| formula | symmetry | case | method | remark | result |
|---|---|---|---|---|---|
| Zn3Al4 | P6/mmm | - | r2SCAN | - | ωp 9.42 eV; root-mean-square Fermi velocity 12.9 ×10⁵ m/s; ρ·λ 7.55 ×10⁻¹⁶ Ω m²; minimum plasma frequency 8.95 eV; max. plasma freq. 10.30 eV; product of resistivity and electron mean free path along the most favourable axis 6.67 ×10⁻¹⁶ Ω m² |
| Ba10Sn5Te14S6 | Pm | - | r2SCAN+rVV10 | - | calculated electronic band gap 1.78 eV |
| SrPtSb | P-6m2 | - | r2SCAN+rVV10 | - | cell volume per atom 26.5 A^3/atom |
| USiS | P4/nmm | biaxially strained by +1.6% in the (001) plane | LDA | - | magnetic moment per atom 0.52 μ_B/atom |
| Na2FeSe2 | Ibam | neutral Na vacancy, 30-site supercell | HSE06 | not the ground state; doubtful: the cells may differ in a second way, such as a distortion that only some of them made, so their differences needn't come from the stated change | calculated largest energy gap near the Fermi level 1.874 eV; calculated HOMO-LUMO energy gap ΔEHL 1.874 eV |
| SnO | Pmn21 | Cl on O's site, in the growth that favours it most | r2SCAN+rVV10 with HSE06 band edges | further charges may be stable | defect formation energy E^f for a mid-gap Fermi level 1.05 eV |
| (10-10)-oriented h-tungsten trioxide surface | P6/mmm | a half layer of WO termination above 2 O | r2SCAN | - | tensile surface stress τ averaged over in-plane directions 1.0 N/m |
| germanium-tellurium-selenium glass (5 at.% Ge, 59 at.% Te and 36 at.% Se) | - | - | r2SCAN+rVV10 | - | mass density 5.233 g/cc; ⟨CN⟩ 2.276; mean bond distance 2.651 Å; formation energy E_f 0.065 eV/atom |
| TbIr4B4 | P42/n | - | r2SCAN | - | small-sphere absorption in water over the 400–700 nm range 11 μm²/μm³; small-sphere absorption in water over the 700–1350 nm range 4.9 μm²/μm³ |
| Ta2MoSi6 | C222 | gap: HSE06, wavelength: 365, period: 100, width: 30, height: 150 | an index that was given by hand | with an index that was given by hand | wire-grid polarizer transmittance at 365 nm 58 %; 365 nm refractive index (RI) of the film 4.02; k (film, λ = 365 nm) 2.46 |
| Au2WS4 | I-42m | - | LDA | - | bulk modulus K 42 GPa |
| InAl2NAs2 | I-4m2 | - | SevenNet-0 (machine-learned potential) | - | frequency of the lowest Γ-point optical mode (negative values denote imaginary frequencies) 55.76 cm^-1 |
| Mn2C | P-31m | - | r2SCAN | - | magnetic moment per atom 1.76 μ_B/atom |
| SrMn6As4 | P-6m2 | - | r2SCAN | - | calculated electronic band gap 0.00 eV |
| C8H6F8N4O8 | P21/c | - | r2SCAN | - | electronic band gap at the r2SCAN level without SOC 4.22 eV |
| RaPbSi2O6 | Cmcm | - | r2SCAN | - | highest phonon frequency ω_max 1162 cm^-1; ωLO,max at Γ 1162 cm^-1; arithmetic mean of the phonon frequencies 414 cm^-1; Debye temperature from the mean phonon frequency 795 K; widest gap in the phonon density of states 112 cm^-1; ZPE 77.1 meV atom⁻¹ |
| RbCuScCl6 | C2 | - | r2SCAN+rVV10 | - | ΔHf -1.89 eV/atom |
| CuBS2 | I-42d | - | LDA | - | ΔHf -0.52 eV/atom |
| cerium dicarbide (CeC2) | I4/mmm | - | r2SCAN | - | frequency of the lowest Γ-point optical mode (negative values denote imaginary frequencies) 322.9 cm^-1 |
| GeSb3 | R-3m | - | SevenNet-l3i5 (machine-learned potential) | - | frequency of the lowest Γ-point optical mode (negative values denote imaginary frequencies) 46.77 cm^-1 |
| NbCoRhZn | F-43m | - | r2SCAN | - | perceptual lightness L* 79; CIE a* -1; b* value -2; CIELAB chroma C* 3 |
| Sc3PdAl3Ge2 | P-62m | - | r2SCAN | - | first-neighbor distance r(Pd–Al) 2.59 Å; first-neighbor distance r(Al–Ge) 2.60 Å; first-neighbor distance r(Sc–Pd) 2.79 Å |
| K3TlF4 | I4/mmm | - | r2SCAN | - | electron DOS mass mde 3.0 m_e; electron effective density of states (Nc) at 300 K 1.3e+20 per cm³; gap to the next-higher conduction band 0.52 eV; hole effective mass mh* 0.80 m_e; density-of-states mass md* for holes 1.9 m_e; hole effective density of states (Nv) at 300 K 6.7e+19 per cm³ |
| ScFeCo2C | P4/mmm | - | r2SCAN | - | stiffness matrix element C11 334 GPa; stiffness matrix element C12 93.4 GPa; stiffness matrix element C13 69.9 GPa; stiffness matrix element C33 364 GPa; stiffness matrix element C44 69.6 GPa; stiffness matrix element C66 76.0 GPa |